Calculated properties

Within PBEsol+DMFT, orthorhombic TaMoIr2Co4 (Amm2) is found to have an electronic specific heat coefficient of 23.776 mJ/(mol K²).